{"compound": "NaPO3", "space_group": "P-1", "method": "r2SCAN", "highest phonon frequency [cm-1]": 1346, "highest longitudinal phonon frequency at gamma [cm-1]": 1345, "mean phonon frequency [cm-1]": 477, "Debye temperature of the mean phonon frequency [K]": 915, "widest phonon gap [cm-1]": 101, "zero point energy [meV/atom]": 88.7}
{"compound": "RbFe2Se3", "space_group": "Cmcm", "method": "r2SCAN+rVV10", "highest phonon frequency [cm-1]": 319, "mean phonon frequency [cm-1]": 148, "Debye temperature of the mean phonon frequency [K]": 285, "widest phonon gap [cm-1]": 0, "zero point energy [meV/atom]": 27.6, "isochoric specific heat at 298 K [J/(g K)]": 0.326}
{"compound": "La3BO3N2", "space_group": "Pnma", "method": "r2SCAN", "highest phonon frequency [cm-1]": 1192, "highest longitudinal phonon frequency at gamma [cm-1]": 1192, "mean phonon frequency [cm-1]": 363, "Debye temperature of the mean phonon frequency [K]": 696, "widest phonon gap [cm-1]": 170, "zero point energy [meV/atom]": 67.5}
{"compound": "ordered MgSe0.5S0.5", "space_group": "I-42d", "method": "r2SCAN", "highest phonon frequency [cm-1]": 399, "highest longitudinal phonon frequency at gamma [cm-1]": 399, "mean phonon frequency [cm-1]": 220, "Debye temperature of the mean phonon frequency [K]": 422, "widest phonon gap [cm-1]": 34, "zero point energy [meV/atom]": 40.9}
{"compound": "Ag2TeO5", "space_group": "Cc", "method": "r2SCAN", "highest phonon frequency [cm-1]": 761, "highest longitudinal phonon frequency at gamma [cm-1]": 761, "mean phonon frequency [cm-1]": 331, "Debye temperature of the mean phonon frequency [K]": 636, "widest phonon gap [cm-1]": 53, "zero point energy [meV/atom]": 61.6}
{"compound": "cubic perovskite CsCdBr3", "space_group": "Pm-3m", "method": "r2SCAN+rVV10", "highest phonon frequency [cm-1]": 194, "highest longitudinal phonon frequency at gamma [cm-1]": 192}
{"compound": "Mg30MnFeO32", "space_group": "Pmmm", "method": "r2SCAN+U", "highest phonon frequency [cm-1]": 695, "highest longitudinal phonon frequency at gamma [cm-1]": 693, "mean phonon frequency [cm-1]": 392, "Debye temperature of the mean phonon frequency [K]": 752, "widest phonon gap [cm-1]": 0, "zero point energy [meV/atom]": 72.9}
{"compound": "BiSb7Te12", "space_group": "C2/m", "method": "r2SCAN+rVV10", "highest phonon frequency [cm-1]": 171, "mean phonon frequency [cm-1]": 87, "Debye temperature of the mean phonon frequency [K]": 167, "widest phonon gap [cm-1]": 0, "zero point energy [meV/atom]": 16.2, "isochoric specific heat at 298 K [J/(g K)]": 0.189}
{"compound": "antiperovskite Mn4N", "space_group": "Pm-3m", "method": "r2SCAN", "highest phonon frequency [cm-1]": 599, "mean phonon frequency [cm-1]": 261, "Debye temperature of the mean phonon frequency [K]": 501, "widest phonon gap [cm-1]": 210, "zero point energy [meV/atom]": 48.5, "isochoric specific heat at 298 K [J/(g K)]": 0.456}
{"compound": "Li2CaHfF8", "space_group": "I-4", "method": "r2SCAN", "highest phonon frequency [cm-1]": 603, "highest longitudinal phonon frequency at gamma [cm-1]": 602, "mean phonon frequency [cm-1]": 306, "Debye temperature of the mean phonon frequency [K]": 586, "widest phonon gap [cm-1]": 24, "zero point energy [meV/atom]": 56.9}
{"compound": "C10H8CdN2O2S2", "space_group": "P2_1/c", "method": "r2SCAN+rVV10", "highest phonon frequency [cm-1]": 3233, "mean phonon frequency [cm-1]": 998, "Debye temperature of the mean phonon frequency [K]": 1914, "widest phonon gap [cm-1]": 1535, "zero point energy [meV/atom]": 185.6, "isochoric specific heat at 298 K [J/(g K)]": 0.724}
{"compound": "Au2InSbSe4", "space_group": "P1", "method": "r2SCAN+rVV10", "highest phonon frequency [cm-1]": 244, "highest longitudinal phonon frequency at gamma [cm-1]": 244, "mean phonon frequency [cm-1]": 116, "Debye temperature of the mean phonon frequency [K]": 223, "widest phonon gap [cm-1]": 40, "zero point energy [meV/atom]": 21.6}
{"compound": "LaMn2Ge2", "space_group": "I4/mmm", "method": "r2SCAN", "highest phonon frequency [cm-1]": 240, "mean phonon frequency [cm-1]": 155, "Debye temperature of the mean phonon frequency [K]": 298, "widest phonon gap [cm-1]": 0, "zero point energy [meV/atom]": 28.9, "isochoric specific heat at 298 K [J/(g K)]": 0.300}
{"compound": "SrZrWO6", "space_group": "P-31c", "method": "r2SCAN", "highest phonon frequency [cm-1]": 798, "mean phonon frequency [cm-1]": 354, "Debye temperature of the mean phonon frequency [K]": 679, "widest phonon gap [cm-1]": 58, "zero point energy [meV/atom]": 65.9, "isochoric specific heat at 298 K [J/(g K)]": 0.372}
{"compound": "NaHg2O2I", "space_group": "P6_222", "method": "r2SCAN", "highest phonon frequency [cm-1]": 629, "highest longitudinal phonon frequency at gamma [cm-1]": 629, "mean phonon frequency [cm-1]": 200, "Debye temperature of the mean phonon frequency [K]": 384, "widest phonon gap [cm-1]": 114, "zero point energy [meV/atom]": 37.2}
{"compound": "BiScS3", "space_group": "R3c", "method": "r2SCAN", "highest phonon frequency [cm-1]": 354, "highest longitudinal phonon frequency at gamma [cm-1]": 354, "mean phonon frequency [cm-1]": 181, "Debye temperature of the mean phonon frequency [K]": 348, "widest phonon gap [cm-1]": 25, "zero point energy [meV/atom]": 33.7}
{"compound": "Mg2Al2Se4S", "space_group": "P-3m1", "method": "r2SCAN+rVV10", "highest phonon frequency [cm-1]": 488, "highest longitudinal phonon frequency at gamma [cm-1]": 488, "mean phonon frequency [cm-1]": 207, "Debye temperature of the mean phonon frequency [K]": 397, "widest phonon gap [cm-1]": 51, "zero point energy [meV/atom]": 38.5}
{"compound": "MoCl3", "space_group": "P-31c", "method": "r2SCAN+U+rVV10", "highest phonon frequency [cm-1]": 344, "mean phonon frequency [cm-1]": 195, "Debye temperature of the mean phonon frequency [K]": 375, "widest phonon gap [cm-1]": 89, "zero point energy [meV/atom]": 36.3, "isochoric specific heat at 298 K [J/(g K)]": 0.452}
{"compound": "Fe5Al8", "space_group": "I-43m", "method": "r2SCAN", "highest phonon frequency [cm-1]": 433, "mean phonon frequency [cm-1]": 251, "Debye temperature of the mean phonon frequency [K]": 482, "widest phonon gap [cm-1]": 0, "zero point energy [meV/atom]": 46.8, "isochoric specific heat at 298 K [J/(g K)]": 0.572}
{"compound": "K2NiF4-type Rb2MgF4", "space_group": "I4/mmm", "method": "r2SCAN", "highest phonon frequency [cm-1]": 510, "highest longitudinal phonon frequency at gamma [cm-1]": 510, "mean phonon frequency [cm-1]": 220, "Debye temperature of the mean phonon frequency [K]": 422, "widest phonon gap [cm-1]": 13, "zero point energy [meV/atom]": 40.9}
{"compound": "spessartine garnet Mn3Al2Si3O12", "lab value": "Debye temperature = 730.7 K (garnet, single crystal, 298 K, from elastic constants, resonance)", "method": "r2SCAN+U", "highest phonon frequency [cm-1]": 1030, "mean phonon frequency [cm-1]": 463, "Debye temperature of the mean phonon frequency [K]": 888, "widest phonon gap [cm-1]": 160, "zero point energy [meV/atom]": 86.1, "isochoric specific heat at 298 K [J/(g K)]": 0.675}
{"compound": "ScFe4P2", "space_group": "P42/mnm", "method": "r2SCAN", "highest phonon frequency [cm-1]": 433, "mean phonon frequency [cm-1]": 230, "Debye temperature of the mean phonon frequency [K]": 441, "widest phonon gap [cm-1]": 22, "zero point energy [meV/atom]": 42.7, "isochoric specific heat at 298 K [J/(g K)]": 0.471}
{"compound": "Sc3AsSe2", "space_group": "Immm", "method": "r2SCAN", "highest phonon frequency [cm-1]": 265, "mean phonon frequency [cm-1]": 170, "Debye temperature of the mean phonon frequency [K]": 327, "widest phonon gap [cm-1]": 0, "zero point energy [meV/atom]": 31.7, "isochoric specific heat at 298 K [J/(g K)]": 0.383}
{"compound": "SrAl2SiO3N2", "space_group": "P2_12_12_1", "method": "r2SCAN", "highest phonon frequency [cm-1]": 1036, "highest longitudinal phonon frequency at gamma [cm-1]": 1036, "mean phonon frequency [cm-1]": 478, "Debye temperature of the mean phonon frequency [K]": 918, "widest phonon gap [cm-1]": 40, "zero point energy [meV/atom]": 89.0}
{"compound": "CaMgO2", "space_group": "Pmmn", "method": "r2SCAN", "highest phonon frequency [cm-1]": 656, "highest longitudinal phonon frequency at gamma [cm-1]": 656, "mean phonon frequency [cm-1]": 331, "Debye temperature of the mean phonon frequency [K]": 635, "widest phonon gap [cm-1]": 0, "zero point energy [meV/atom]": 61.6}
{"compound": "CaAl12Si4O27", "space_group": "P-3", "method": "r2SCAN", "highest phonon frequency [cm-1]": 1064, "highest longitudinal phonon frequency at gamma [cm-1]": 1054, "mean phonon frequency [cm-1]": 510, "Debye temperature of the mean phonon frequency [K]": 979, "widest phonon gap [cm-1]": 0, "zero point energy [meV/atom]": 94.9}
{"compound": "cubic perovskite SrSiO3", "method": "r2SCAN", "highest phonon frequency [cm-1]": 829, "highest longitudinal phonon frequency at gamma [cm-1]": 783, "mean phonon frequency [cm-1]": 405, "Debye temperature of the mean phonon frequency [K]": 777, "widest phonon gap [cm-1]": 0, "zero point energy [meV/atom]": 75.4}
{"compound": "Ca3Se2S", "space_group": "P-3m1", "method": "r2SCAN+rVV10", "highest phonon frequency [cm-1]": 318, "highest longitudinal phonon frequency at gamma [cm-1]": 318, "mean phonon frequency [cm-1]": 171, "Debye temperature of the mean phonon frequency [K]": 328, "widest phonon gap [cm-1]": 0, "zero point energy [meV/atom]": 31.8}
{"compound": "SrMgTe2", "space_group": "Pnma", "method": "r2SCAN+rVV10", "highest phonon frequency [cm-1]": 309, "mean phonon frequency [cm-1]": 122, "Debye temperature of the mean phonon frequency [K]": 234, "widest phonon gap [cm-1]": 13, "zero point energy [meV/atom]": 22.7, "isochoric specific heat at 298 K [J/(g K)]": 0.262}
{"compound": "GeSe", "space_group": "R-3m", "method": "r2SCAN+rVV10", "remark": "may be too low, without LO-TO splitting", "highest phonon frequency [cm-1]": 258}
{"compound": "Y3BiO7", "space_group": "Cmcm", "method": "r2SCAN", "highest phonon frequency [cm-1]": 720, "mean phonon frequency [cm-1]": 318, "Debye temperature of the mean phonon frequency [K]": 609, "widest phonon gap [cm-1]": 0, "zero point energy [meV/atom]": 59.1, "isochoric specific heat at 298 K [J/(g K)]": 0.375}
{"compound": "TlInS2", "space_group": "R-3m", "method": "r2SCAN", "highest phonon frequency [cm-1]": 288, "highest longitudinal phonon frequency at gamma [cm-1]": 285, "mean phonon frequency [cm-1]": 141, "Debye temperature of the mean phonon frequency [K]": 271, "widest phonon gap [cm-1]": 0, "zero point energy [meV/atom]": 26.2}